Simulation summary

When SnCu3CdSiO8 (space group R3m, no. 160) is calculated with r²SCAN+D3(BJ)-ATM, the volume of the conventional unit cell (hexagonal axes) is 467.4 Å³ and the number of formula units Z is 3.

We ran HSEsol on CdSnSe (space group P3m1) and found that its volume of the unit cell is 74.43 Å³ and its number of formula units Z is 1.